Simulation summary

r2SCAN run on BaBiBS4 (C2/m) finished: ω_max(Γ) without LO-TO splitting = 910 cm-1